Simulation summary

LDA predicts that Ba2SrHg3 (P-3m1) has an enthalpy of formation of -0.61 eV atom⁻¹.

LDA gives Fe4NaS4 (Cmmm, No. 65) a total magnetic moment per atom of 0.00 μB/atom.

r2SCAN gives Lu3MoO9B (P63, No. 173) an enthalpy of formation of -3.20 eV atom⁻¹.

r2SCAN predicts that PdIr (P4/mmm, No. 123) has a calculated energy gap of 0.00 eV.